crystal  space group  method  remark  result
Mg4Zr4ZnCd  Cmmm, no. 65  HSE  -  cell volume 426.5 Å³; number of formula units Z 2
InTe  Pnnm, no. 58  GGA-PBEsol  -  unit cell volume 239.9 Å³; number of formula units Z 4
Ta3MoSi2  Cmmm  HSE  -  cell volume V 189.4 Å³; number of formula units Z 2
V6WSi  Pm-3, no. 200  HSE  -  volume of the conventional unit cell (8 atoms) 106.5 Å³
WTa2Al9  Fmmm, no. 69  EAM (force field)  -  unit-cell volume 825.6 Å³; number of atoms in the cell 48
K2PtC2  P-3m1, no. 164  MACE-MPA-0 (machine-learned potential)  -  volume of the conventional unit cell 121.8 Å³; number of atoms in the cell 5; volume per atom 24.35 Å³
CoAu3Sn4  P-3m1, no. 164  HSE12s+SOC  doubtful: the run may have ended in a false, metastable or unconverged electronic or spin state  unit cell volume 172.3 Å³; number of formula units Z 1
Zr3TiC2Sn2  P3m1  PET-OMAD-S (machine-learned potential)  -  cell volume V 134.5 Å³; number of formula units Z 1
K2SrCdP2  Pmc21, no. 26  r²SCAN  -  cell volume (12 atoms) 324.2 Å³
RbY(TeO3)2  Pnma, no. 62  HSE  -  volume of the unit cell (40 atoms) 758.0 Å³
senarmontite (Sb2O3)  -  HSE06+D3  -  unit cell volume 1322 Å³; number of atoms in the cell 80
Ba3W2O9  R-3c, no. 167  HSE  -  cell volume (hexagonal axes, 84 atoms) 1259 Å³